We ran r2SCAN+rVV10 on orthorhombic Ba3BPS7 [Pnma, orthorhombic] and found that its phonon cutoff frequency is 870 cm-1, its average phonon frequency ⟨ω⟩ is 241 cm-1, its Debye temperature θ_D from the average phonon frequency is 463 K, its largest frequency gap in the phonon band structure is 231 cm-1, its energy of zero-point lattice vibrations is 44.9 meV/atom and its constant-volume specific heat capacity at 298 K is 0.380 kJ/(kg K). When monoclinic SrMnN2 [P2_1/c, monoclinic] is calculated with r2SCAN (remark: may be too low, without LO-TO splitting), the phonon cutoff frequency is 719 cm-1. When orthorhombic scandium tantalate [Pnc2, orthorhombic] is calculated with r2SCAN, the phonon cutoff frequency is 856 cm-1, the average phonon frequency ⟨ω⟩ is 379 cm-1, the Debye temperature θ_D from the average phonon frequency is 728 K, the largest frequency gap in the phonon band structure is 15 cm-1, the energy of zero-point lattice vibrations is 70.6 meV/atom and the constant-volume specific heat capacity at 298 K is 0.385 kJ/(kg K). When tetragonal PtSe [P4_2/mmc, tetragonal] is calculated with r2SCAN, the phonon cutoff frequency is 286 cm-1, the average phonon frequency ⟨ω⟩ is 170 cm-1, the Debye temperature θ_D from the average phonon frequency is 326 K, the largest frequency gap in the phonon band structure is 15 cm-1, the energy of zero-point lattice vibrations is 31.6 meV/atom and the constant-volume specific heat capacity at 298 K is 0.170 kJ/(kg K). We ran r2SCAN on perovskite zinc metagermanate [Pnma, orthorhombic] and found that its phonon cutoff frequency is 781 cm-1, its highest LO phonon frequency at Γ is 781 cm-1, its average phonon frequency ⟨ω⟩ is 376 cm-1, its Debye temperature θ_D from the average phonon frequency is 721 K, its largest frequency gap in the phonon band structure is 0 cm-1 and its energy of zero-point lattice vibrations is 69.9 meV/atom. We ran r2SCAN on orthorhombic Na3AlAs2 [Ibam, orthorhombic] and found that its phonon cutoff frequency is 367 cm-1, its average phonon frequency ⟨ω⟩ is 163 cm-1, its Debye temperature θ_D from the average phonon frequency is 313 K, its largest frequency gap in the phonon band structure is 11 cm-1, its energy of zero-point lattice vibrations is 30.3 meV/atom and its constant-volume specific heat capacity at 298 K is 0.572 kJ/(kg K). When tetragonal AgCuCdSiTe4 [I-4, tetragonal] is calculated with r2SCAN+rVV10, the phonon cutoff frequency is 357 cm-1, the highest LO phonon frequency at Γ is 357 cm-1, the average phonon frequency ⟨ω⟩ is 133 cm-1, the Debye temperature θ_D from the average phonon frequency is 255 K, the largest frequency gap in the phonon band structure is 147 cm-1 and the energy of zero-point lattice vibrations is 24.7 meV/atom. When orthorhombic Ca2VO4Cl [Pbcm, orthorhombic] is calculated with r2SCAN, the phonon cutoff frequency is 944 cm-1, the highest LO phonon frequency at Γ is 938 cm-1, the average phonon frequency ⟨ω⟩ is 335 cm-1, the Debye temperature θ_D from the average phonon frequency is 642 K, the largest frequency gap in the phonon band structure is 341 cm-1 and the energy of zero-point lattice vibrations is 62.2 meV/atom. We ran r2SCAN on tetragonal Pr2Ti2O5S2 [I4/mmm, tetragonal] and found that its phonon cutoff frequency is 1027 cm-1, its highest LO phonon frequency at Γ is 1027 cm-1, its average phonon frequency ⟨ω⟩ is 302 cm-1, its Debye temperature θ_D from the average phonon frequency is 579 K, its largest frequency gap in the phonon band structure is 103 cm-1 and its energy of zero-point lattice vibrations is 56.2 meV/atom. We ran r2SCAN+rVV10 on (H3O)NO3 [Pna21] and found that its phonon cutoff frequency is 2996 cm-1, its highest LO phonon frequency at Γ is 2996 cm-1, its average phonon frequency ⟨ω⟩ is 968 cm-1, its Debye temperature θ_D from the average phonon frequency is 1857 K, its largest frequency gap in the phonon band structure is 889 cm-1 and its energy of zero-point lattice vibrations is 180.0 meV/atom. We ran r2SCAN+rVV10 on triclinic C18H20CoN4O6 [P-1, triclinic] and found that its phonon cutoff frequency is 3544 cm-1, its highest LO phonon frequency at Γ is 3544 cm-1, its average phonon frequency ⟨ω⟩ is 1127 cm-1, its Debye temperature θ_D from the average phonon frequency is 2161 K, its largest frequency gap in the phonon band structure is 1308 cm-1 and its energy of zero-point lattice vibrations is 209.5 meV/atom. When hexagonal K2CaSi2O5(CO3) [P6_322, hexagonal] is calculated with r2SCAN, the phonon cutoff frequency is 1542 cm-1, the highest LO phonon frequency at Γ is 1531 cm-1, the average phonon frequency ⟨ω⟩ is 472 cm-1, the Debye temperature θ_D from the average phonon frequency is 906 K, the largest frequency gap in the phonon band structure is 309 cm-1 and the energy of zero-point lattice vibrations is 87.8 meV/atom.